Calculated properties

SnGeS4 in I41/a, sheet, 3 layers
functional: r2SCAN+D3(BJ)
cleavage energy: 0.30 J m-2

C in 400 nm of Ga19In17N36, doped to 1e17 cm⁻³
functional: VASP (PBE)
Et − Ev: 0.4208 eV
power conversion efficiency (PCE): 17.4 %

SrMg5SbAs3 in P3m1, #156
functional: r2SCAN+rVV10
net magnetic moment μ: 0.00 μ_B/atom

In4SbP3 in P-4m2, #115
functional: r²SCAN
average volume per atom: 27.9 Å³/atom